* BaCeSn2S6 in Pmc21: r²SCAN plasma frequency 0.77 eV, rms Fermi velocity 1.99 ×10⁵ m/s, lowest plasma frequency 0.51 eV, highest plasma frequency 1.01 eV
* ScHfZr<sub>4</sub>Ge<sub>4</sub> in P4/m: r²SCAN plasma frequency 2.59 eV, rms Fermi velocity 2.79 ×10⁵ m/s, resistivity times mean free path 21.6 ×10⁻¹⁶ Ω m², lowest plasma frequency 2.31 eV, highest plasma frequency 3.06 eV, resistivity times mean free path along best axis 15.7 ×10⁻¹⁶ Ω m²
* PdAl<sub>2</sub> in Fm-3m: r²SCAN plasma frequency 8.55 eV, rms Fermi velocity 11.4 ×10⁵ m/s, resistivity times mean free path 7.85 ×10⁻¹⁶ Ω m²
* Ti<sub>2</sub>Ir<sub>5</sub>Si in Pbam: r²SCAN plasma frequency 2.75 eV, rms Fermi velocity 4.09 ×10⁵ m/s, resistivity times mean free path 27.4 ×10⁻¹⁶ Ω m², lowest plasma frequency 2.13 eV, highest plasma frequency 3.54 eV, resistivity times mean free path along best axis 16.8 ×10⁻¹⁶ Ω m²
* HgMnSe<sub>2</sub> in R-3m: r2SCAN+rVV10 plasma frequency 1.39 eV, rms Fermi velocity 3.12 ×10⁵ m/s, resistivity times mean free path 90.6 ×10⁻¹⁶ Ω m², lowest plasma frequency 1.29 eV, highest plasma frequency 1.58 eV, resistivity times mean free path along best axis 81.5 ×10⁻¹⁶ Ω m²
* Sc<sub>4</sub>BiPSe<sub>2</sub> in P2/m: r²SCAN plasma frequency 3.60 eV, rms Fermi velocity 4.75 ×10⁵ m/s, resistivity times mean free path 18.9 ×10⁻¹⁶ Ω m², lowest plasma frequency 2.72 eV, highest plasma frequency 4.09 eV, resistivity times mean free path along best axis 15.2 ×10⁻¹⁶ Ω m²
* SrAu<sub>6</sub>Al<sub>3</sub> in P1: r²SCAN plasma frequency 3.92 eV, rms Fermi velocity 6.29 ×10⁵ m/s, resistivity times mean free path 21.4 ×10⁻¹⁶ Ω m², lowest plasma frequency 3.63 eV, highest plasma frequency 4.11 eV, resistivity times mean free path along best axis 19.8 ×10⁻¹⁶ Ω m²
* CaY<sub>2</sub>AlN in P4/mmm: r²SCAN plasma frequency 0.81 eV, rms Fermi velocity 2.55 ×10⁵ m/s, resistivity times mean free path 224 ×10⁻¹⁶ Ω m², lowest plasma frequency 0.67 eV, highest plasma frequency 1.03 eV, resistivity times mean free path along best axis 152 ×10⁻¹⁶ Ω m²
* Hf<sub>4</sub>Co<sub>3</sub>Ni in R-3m: r²SCAN plasma frequency 3.74 eV, rms Fermi velocity 3.80 ×10⁵ m/s, resistivity times mean free path 14.4 ×10⁻¹⁶ Ω m², lowest plasma frequency 3.70 eV, highest plasma frequency 3.76 eV, resistivity times mean free path along best axis 14.2 ×10⁻¹⁶ Ω m²
* Ti3RhC in Imma: r²SCAN plasma frequency 3.32 eV, rms Fermi velocity 2.97 ×10⁵ m/s, resistivity times mean free path 13.8 ×10⁻¹⁶ Ω m², lowest plasma frequency 3.19 eV, highest plasma frequency 3.48 eV, resistivity times mean free path along best axis 12.8 ×10⁻¹⁶ Ω m²
* Sr<sub>2</sub>GeSi<sub>2</sub> in C2/m: r²SCAN plasma frequency 3.01 eV, rms Fermi velocity 4.79 ×10⁵ m/s, resistivity times mean free path 29.6 ×10⁻¹⁶ Ω m², lowest plasma frequency 1.62 eV, highest plasma frequency 4.34 eV, resistivity times mean free path along best axis 16.4 ×10⁻¹⁶ Ω m²
* Ti<sub>5</sub>Ge<sub>2</sub>Sb<sub>2</sub> in Cmce: r²SCAN plasma frequency 1.78 eV, rms Fermi velocity 2.02 ×10⁵ m/s, resistivity times mean free path 33.4 ×10⁻¹⁶ Ω m², lowest plasma frequency 1.50 eV, highest plasma frequency 1.93 eV, resistivity times mean free path along best axis 28.2 ×10⁻¹⁶ Ω m²
* Fe<sub>2</sub>(PO<sub>4</sub>)<sub>3</sub> in R-3c: r2SCAN+U plasma frequency 0.25 eV, rms Fermi velocity 0.67 ×10⁵ m/s, resistivity times mean free path 569 ×10⁻¹⁶ Ω m², lowest plasma frequency 0.24 eV, highest plasma frequency 0.26 eV, resistivity times mean free path along best axis 558 ×10⁻¹⁶ Ω m²
* Sc2GeSi in P21/m: r²SCAN plasma frequency 3.82 eV, rms Fermi velocity 4.74 ×10⁵ m/s, resistivity times mean free path 16.4 ×10⁻¹⁶ Ω m², lowest plasma frequency 2.04 eV, highest plasma frequency 5.69 eV, resistivity times mean free path along best axis 7.39 ×10⁻¹⁶ Ω m²
* Sc<sub>2</sub>TiGaC in P4/mmm: r²SCAN plasma frequency 2.95 eV, rms Fermi velocity 3.50 ×10⁵ m/s, resistivity times mean free path 19.9 ×10⁻¹⁶ Ω m², lowest plasma frequency 2.82 eV, highest plasma frequency 3.20 eV, resistivity times mean free path along best axis 17.3 ×10⁻¹⁶ Ω m²
* LaMgFeAl<sub>2</sub> in P4/mmm: r²SCAN plasma frequency 2.44 eV, rms Fermi velocity 3.97 ×10⁵ m/s, resistivity times mean free path 34.1 ×10⁻¹⁶ Ω m², lowest plasma frequency 2.40 eV, highest plasma frequency 2.53 eV, resistivity times mean free path along best axis 34.1 ×10⁻¹⁶ Ω m²
* Fe<sub>6</sub>RhPt<sub>5</sub> in Immm: r²SCAN plasma frequency 6.09 eV, rms Fermi velocity 5.08 ×10⁵ m/s, resistivity times mean free path 8.63 ×10⁻¹⁶ Ω m², lowest plasma frequency 5.92 eV, highest plasma frequency 6.23 eV, resistivity times mean free path along best axis 7.67 ×10⁻¹⁶ Ω m²
* Mn<sub>3</sub>Pd<sub>4</sub>Ge in I4/mmm: r²SCAN plasma frequency 3.38 eV, rms Fermi velocity 4.61 ×10⁵ m/s, resistivity times mean free path 21.9 ×10⁻¹⁶ Ω m², lowest plasma frequency 3.12 eV, highest plasma frequency 3.51 eV, resistivity times mean free path along best axis 19.9 ×10⁻¹⁶ Ω m²
* La<sub>2</sub>CoGeN in P2<sub>1</sub>/m: r²SCAN plasma frequency 2.11 eV, rms Fermi velocity 2.63 ×10⁵ m/s, resistivity times mean free path 33.0 ×10⁻¹⁶ Ω m², lowest plasma frequency 1.27 eV, highest plasma frequency 3.14 eV, resistivity times mean free path along best axis 17.0 ×10⁻¹⁶ Ω m²
* Pr<sub>6</sub>Mg<sub>23</sub>C in Fm-3m: r²SCAN plasma frequency 1.69 eV, rms Fermi velocity 2.06 ×10⁵ m/s, resistivity times mean free path 40.7 ×10⁻¹⁶ Ω m²
* ordered CaGa<sub>2.5</sub>Al<sub>1.5</sub> in P-4m2: r²SCAN plasma frequency 4.68 eV, rms Fermi velocity 9.65 ×10⁵ m/s, resistivity times mean free path 23.4 ×10⁻¹⁶ Ω m², lowest plasma frequency 2.32 eV, highest plasma frequency 5.49 eV, resistivity times mean free path along best axis 17.3 ×10⁻¹⁶ Ω m²
* AgGa<sub>4</sub>Sn in C2/m: r²SCAN plasma frequency 6.42 eV, rms Fermi velocity 9.56 ×10⁵ m/s, resistivity times mean free path 12.1 ×10⁻¹⁶ Ω m², lowest plasma frequency 5.74 eV, highest plasma frequency 7.12 eV, resistivity times mean free path along best axis 10.7 ×10⁻¹⁶ Ω m²
* YSe<sub>2</sub>S in Cmcm: r2SCAN+rVV10 plasma frequency 7.11 eV, rms Fermi velocity 17.0 ×10⁵ m/s, resistivity times mean free path 16.5 ×10⁻¹⁶ Ω m², lowest plasma frequency 0.31 eV, highest plasma frequency 8.73 eV, resistivity times mean free path along best axis 11.0 ×10⁻¹⁶ Ω m²
* BaNi<sub>2</sub>P<sub>4</sub> in Fddd: r²SCAN plasma frequency 2.64 eV, rms Fermi velocity 3.61 ×10⁵ m/s, resistivity times mean free path 27.2 ×10⁻¹⁶ Ω m², lowest plasma frequency 2.30 eV, highest plasma frequency 2.99 eV, resistivity times mean free path along best axis 20.6 ×10⁻¹⁶ Ω m²